- Sr4Ni in Cmce: r²SCAN+rVV10 exfoliation energy 49.3 meV/Å², E_exf (no vdW term) 42.28 meV/Å²
- SrCu5P2 in Immm: DFT-r2SCAN (remark: metallic, and in good metals electrons carry most of the heat) bulk-to-shear modulus ratio 2.13, vl 5.14 km s⁻¹, vt 2.76 km s⁻¹, Debye sound velocity vD 3.08 km s⁻¹, Debye characteristic temperature 372 K, minimal lattice thermal conductivity (k_min) 0.98 W/(m·K)
- amorphous Hf60Y30Al10 oxynitride with 50% N: r²SCAN+rVV10 (remark: a learned potential made the glass; this method failed its lab check; its conductivities tend to be low) AF thermal conductivity at 100 K 0.404 W/(m·K), AF thermal conductivity at 150 K 0.541 W/(m·K), AF thermal conductivity at 200 K 0.644 W/(m·K), AF thermal conductivity at 250 K 0.720 W/(m·K), AF thermal conductivity at 400 K 0.843 W/(m·K), AF thermal conductivity at 500 K 0.881 W/(m·K)
- YAcFe2O6 in Cm: r²SCAN+U hole eff. mass (22° from bc-plane normal) 0.59 mₑ, hole mass 22° off the c-axis 0.93 mₑ, mh* along b 9.1 mₑ
- WNi2Rh6 in C2/m: DFT-r2SCAN (ρλ)_max (worst transport axis) 10.4 ×10⁻¹⁶ Ω m², charge-current spin polarization Pj -6 %
- Mg2PtAu6 in C2/m: DFT-r2SCAN bulk modulus B0 137 GPa
- LaMg5Zn2 in Immm: DFT-r2SCAN shear modulus of elasticity 26.3 GPa, modulus of elasticity 66.6 GPa, ν 0.27, volumetric mass density 3.56 g/cc, bulk modulus 46.9 GPa, elastic anisotropy (universal index) 3.2
- MgMnVF6 in P42nm: r²SCAN+U hydrostatic pressure coefficient of the energy gap 12.8 meV/GPa, computed band-gap deformation potential dE_g/d ln V -1.30 eV, computed hydrostatic deformation potential of the lowest direct gap (dE/d ln V) -0.69 eV, d ln μ/d ln V of the magnetic moment μ 0.06, bulk modulus 102 GPa
- Bi3Ru3O11 in Pn-3: DFT-r2SCAN (remark: without LO-TO splitting) ω_max(Γ) 686 cm-1
- I-42d CuGaTe2(110) on F-43m AlSb(110): DFT-HSE06 (remark: this method missed its lab check) conduction band offset Ec(CuGaTe2) − Ec(AlSb) -0.31 eV
- BaLa2F8 in C2/m: DFT-r2SCAN E(VB) − E(VB−1) 0.08 eV
- FeNi6Al in P4/mmm: DFT-r2SCAN net magnetization 0.79 μB per atom
- kesterite Ag2ZnSnTe4, Ag vacancy (V_Ag), at (0, 0, 0) on Wyckoff site 2a, growth optimized to form this defect: r²SCAN+rVV10 with HSE06 band edges charge-state 0 formation energy (EF at the VB maximum) 0.55 eV, charge-state -1 formation energy (EF at the VB maximum) 0.59 eV
- YPtGeSi in Cmcm: DFT-r2SCAN interband ε2 at 0.5 eV 49, interband ε2 at 0.75 eV 41, interband ε2 at 1 eV 33, interband ε2 at 1.25 eV 22, interband ε2 at 1.5 eV 17, interband ε2 at 2 eV 15
- Eu2FeH6 in Fm-3m: DFT-r2SCAN bulk modulus B0 60 GPa
- TlMnAuCl6 in C2: DFT-HSE06 highest Mn on-site moment magnitude within atom-centered spheres 4.39 Bohr magnetons
- YNiC2 in Amm2: DFT-r2SCAN absorption cross section per unit volume of a small sphere in water from 400 to 700 nm 15 μm²/μm³, absorption cross section per unit volume of a small sphere in water from 700 to 1350 nm 7.6 μm²/μm³
- RhPd5 in Cmmm: DFT-r2SCAN magnetization 0.45 T, spin polarization of the density of states at the Fermi level -63 %
- VFeIr2 in P4/mmm: DFT-r2SCAN principal EFG component Vzz at the V site 0.21 ×10²¹ V/m², EFG asymmetry parameter η at the V site 0.00, highest nuclear quadrupole resonance frequency of vanadium 0.056 MHz, principal EFG component Vzz at the Fe site 1.15 ×10²¹ V/m², EFG asymmetry parameter η at the Fe site 0.00
- Rb2SrNpTe4 in P2/m: r²SCAN+rVV10 shifted to the HSE06 gap zero-frequency electronic refractive index 2.46, optical dielectric constant 6.05, RI at 589 nm 2.53, optical anisotropy Δn in the long-wavelength limit 0.272, birefringence value (Δn) at λ = 589 nm 0.418, lowest photon energy with direct absorption coefficient α_dir ≥ 1 μm⁻¹ 1.40 eV
- Y6AsP3S2 in C2/m: DFT-r2SCAN magnitude of e²qQ/h at the S site 0.829 MHz, highest nuclear quadrupole resonance frequency of sulfur 0.425 MHz
- Ti5S4 in I4/m: DFT-PBEsol volume 15.9 A^3/atom
- RbLaS2 (10-11) deposited on GaAs (110): r²SCAN+rVV10 work of separation (WoS) 0.435 J m⁻², shortest interatomic distance across the interface 2.26 Å, interfacial dipole -1.79 eV
- a-Hf0.52Sc0.24Si0.17Al0.07O0.738N0.738: r²SCAN+rVV10 (remark: a learned potential made the glass; this method failed its lab check; its conductivities tend to be low) AF thermal conductivity at 100 K 0.361 W/(m·K), AF thermal conductivity at 150 K 0.511 W/(m·K), AF thermal conductivity at 200 K 0.627 W/(m·K), AF thermal conductivity at 250 K 0.714 W/(m·K), AF thermal conductivity at 400 K 0.859 W/(m·K), AF thermal conductivity at 500 K 0.905 W/(m·K)
- Hf2MoPd in P4/mmm: DFT-HSE06 Debye temperature from elastic wave velocities 265.0 K
- Ti3AlC2/CdS (0001) interface: DFT-r2SCAN interface energy -2.33 J m⁻²
- GeCu2O4 in Fddd, -1% biaxial strain parallel to (110): DFT-HSE06 computed VBM–CBM gap 3.18 eV
- amorphous La2Si2O7, interstitial O, mean over sites: DFT-r2SCAN (remark: the same calculation in HSE06 failed its lab check; a learned potential made the glass) (-/0) charge transition level above the VBM 1.66 eV, (2-/-) charge transition level above the VBM 0.97 eV, (2-/0) charge transition level above the VBM 1.31 eV
- double perovskite Sr2AlTaO6 in Fm-3m: HSEsol volume 11.5 A^3/atom
- Sr2ZnAs2 in Cmc21, mobile electrons: HSE06 + SOC thermoelectric power (TEP) at 300 K with doping of 1e+18 per cubic centimetre -254 μV/K, thermoelectric power (TEP) at 300 K with doping of 1e+19 per cubic centimetre -97 μV/K, thermoelectric power (TEP) at 300 K with doping of 1e+20 per cubic centimetre -59 μV/K
- NbVBr6 in Fm-3m, at 1 gigapascals: DFT-PBEsol N(E) within ~0.2 eV of EF 0.640 states/eV per atom, spin polarization near EF -27.59 %, maximum local spin moment 2.227 Bohr magnetons
- Y2Sc2Se3S in Pm: DFT-HSE06 computed VBM–CBM gap 0.00 eV